Calculated properties

According to r2SCAN, gamma''-NbNi₃ has a unit cell volume (8 atoms) of 96.43 Å³.

According to MACE-MPA-0 (machine-learned potential), Cu1 Hg1 In1 S3 in P1 has a unit cell volume (Z = 1) of 141.5 Å³.

According to r²SCAN+rVV10, S12 Ta7 in C2/m has a unit cell volume (Z = 2) of 704.9 Å³.

At the r2SCAN level, LuAl3C3 in P63/mmc shows a unit cell volume of 169.4 Å³, a number of formula units Z of 2 and a volume per atom of 12.10 Å³.

At the r2SCAN level, Co1 Se2 Ti3 Zr3 in P6̄2m shows a unit cell volume (9 atoms) of 155.5 Å³ and a volume per atom of 17.28 Å³.

At the PBEsol level, Ba1 P2 V1 in P4/nmm shows a unit cell volume (Z = 2) of 182.8 Å³.

At the CHGNet 0.3.0 (machine-learned potential) level, Bi1 In2 Ni4 Sb1 Ti4 in I4̄ shows a unit cell volume of 429.0 Å³ and a number of formula units Z of 2.

At the PET-MAD-S 1.6 (machine-learned potential) level, Ag5 Zr3 in P4/mmm (remark: doubtful: it relaxed to a cell whose proportions differ from the given one's by over 8%) shows a unit cell volume (8 atoms) of 156.5 Å³.

At the r²SCAN+rVV10 level, L12 Ni₃Ge shows a unit cell volume of 43.66 Å³, a number of formula units Z of 1 and a volume per atom of 10.92 Å³.

At the r²SCAN+rVV10 level, Fr1 H2 in C2/m shows a unit cell volume of 313.3 Å³ and a number of formula units Z of 4.

At the LDA level, Co1 Pd2 Si4 Ti2 in P3̄m1 shows a unit cell volume of 134.4 Å³, a number of formula units Z of 1 and a volume per atom of 14.93 Å³.

According to MACE-MPA-0 (machine-learned potential), Ir1 Mo2 Ti1 in F4̄3m has a unit cell volume of 245.1 Å³, a number of formula units Z of 4 and a volume per atom of 15.32 Å³.